Computed values

NaClF in I4/mmm
functional: PBEsol+D3(BJ)
calculated smallest direct gap: 2.039 eV

Sc4Pt2ZnGa in No. 166
functional: DFT (r2SCAN)
absorption of a small sphere in water (400 to 700 nm): 19 μm²/μm³
absorption of a small sphere in water (700 to 1350 nm): 10 μm²/μm³

RhIr5B4 in C2/m, (001) surface, ending in Ir over B and, on the other side, ending in Ir over Ir and B
functional: DFT (r2SCAN)
mean surface energy: 2.76 J/m²
mean tensile surface stress averaged over directions: 3.3 N/m

Eu3Y(PO4)4 in Cm
functional: DFT (r2SCAN)
bulk modulus: 132 GPa

LaCrB4 in No. 55
functional: DFT (r2SCAN)
shear modulus: 160 GPa
Young's modulus: 370 GPa
Poisson ratio: 0.15
density: 5.89 g/cm³
hydrostatic bulk modulus: 178 GPa
universal anisotropy index: 0.23

BiInSe2 in No. 160
functional: hybrid DFT (HSE06)
energy of formation: -0.37 eV per atom

Gd3InO in No. 221
functional: BEEF-vdW
volume: 23.4 Å³ per atom

RaCuP2O7 in No. 2
functional: r²SCAN shifted to the HSE06 gap
refractive index at long wavelengths: 1.67
electronic permittivity: 2.80
refractive index at 589 nm: 1.69
birefringence at long wavelengths: 0.095
birefringence at 589 nm: 0.111
Abbe number: 51

FeAlTiO5 in No. 36, at T = 600 K
functional: r²SCAN+U
frequency below which heat is carried in 100 nm grains (50%): 100 cm-1
frequency below which heat is carried in 100 nm grains (90%): 314 cm-1

ZnSeF in No. 5
functional: DFT (r2SCAN)
lowest optical phonon at the zone centre (negative if imaginary): 66.45 cm⁻¹

HfZrSeS5 in Pm
functional: DFT (r2SCAN)
volume: 22.1 Å³ per atom

CuGaW2O6 in No. 146
functional: AM05
density of states within about 0.2 eV of the Fermi level: 0.513 states/eV per atom

Zr3BiTe in P4/nmm
functional: r²SCAN+rVV10
energy of formation: -0.56 eV per atom

BaAgPSe3 in No. 11
functional: SevenNet-l3i5 (machine-learned potential)
remark: without LO-TO splitting
top optical phonon: 347 cm⁻¹

Bi2SnSe4 in No. 166
functional: r²SCAN+rVV10
energy of formation: -0.44 eV per atom

Rb2Cr2TiTe6 in C2/m
functional: r²SCAN+rVV10
net moment: 0.55 μB per atom

Ba2Zn2As3 in No. 12, at T = 300 K
functional: r²SCAN+rVV10
lattice thermal conductivity: 1.8 W/(m K)
isotopically pure lattice thermal conductivity: 1.8 W/(m K)
lattice thermal conductivity in 100 nm grains: 1.4 W/(m K)
lattice thermal diffusivity: 1.2 mm²/s
isochoric heat capacity: 1.53 MJ/(m³ K)
heat capacity weighted anharmonic linewidth percent of frequency: 2.7

Sr3MgSb2O9 in No. 164
functional: hybrid DFT (HSE06)
electronic permittivity: 3.58
refractive index: 1.89
birefringence: 0.005
reflectance below the gap: 0.095
electronic polarisability: 21.1 Å³ per formula unit

Li2Ta4O11 in No. 167
functional: DFT (r2SCAN)
energy above hull: 31 meV/atom
cohesive energy: 6.88 eV/atom
density: 7.43 g/cm³
formation energy with spin-orbit coupling: -2.977 eV/atom

La5Ir3 in P4/ncc
functional: DFT (r2SCAN)
remark: metallic, and in good metals electrons carry most of the heat
bulk over shear modulus: 4.56
longitudinal sound speed: 2.88 km/s
transverse sound speed: 1.19 km/s
mean sound speed: 1.34 km/s
Debye temperature: 133 K
minimum lattice thermal conductivity: 0.32 W/(m K)

La6Ir2In in C2/m
functional: DFT (r2SCAN)
reflectance (450 nm): 51 %
reflectance (550 nm): 54 %
reflectance (633 nm): 57 %
reflectance (650 nm): 58 %

MgIn2O4 in P4122
functional: DFT (r2SCAN)
distance to the next valence band: 0.00 eV

CaMg3O4 in No. 65
functional: hybrid DFT (HSE06)
calculated smallest direct gap: 5.766 eV

C17H11Cl2N3Zn in No. 2
functional: r²SCAN + spin-orbit coupling
valence spin splitting: 0.00 meV
valence spin splitting coefficient α: 0.00 eV Å
conduction spin splitting: 0.00 meV
conduction spin splitting coefficient α: 0.00 eV Å

CoNi2Al3 in No. 123
functional: DFT (r2SCAN)
lattice constant a: 2.821 Å
lattice constant c: 8.723 Å
density: 6.154 g/cm³
mean distance to the nearest neighbour: 2.464 Å

La3AuO in No. 63
functional: r²SCAN+rVV10
field gradient Vzz (O): -0.21 ×10²¹ V/m²
field gradient's asymmetry (O): 0.91
quadrupole coupling size (O): 0.132 MHz
highest NQR line (O): 0.035 MHz

MnFe14Ge in No. 65
functional: DFT (r2SCAN)
shear modulus: 64 GPa

NaLiPdF6 in No. 102
functional: DFT (r2SCAN)
calculated least direct gap: 2.55 eV

La2O2Se in No. 164, La self-interstitial (La_i), defect formation energy minimized over growth conditions
functional: r²SCAN with HSE06 band edges
remark: further charges may be stable
formation energy with Fermi level at valence band top (charge +3): -2.42 eV

langasite Ba3Co3(TeO6)(PO4)2
functional: r²SCAN+U
mean phonon frequency (Ba): 101 cm-1
mean phonon frequency (Co): 206 cm-1
mean phonon frequency (P): 635 cm-1
mean phonon frequency (Te): 251 cm-1
mean phonon frequency (O): 463 cm-1

NbOBr2Cl in No. 5
functional: r²SCAN+rVV10
distance to the next valence band: 0.11 eV

MoZnInF6 in No. 149
functional: DFT (LDA)
volume: 15.6 Å³ per atom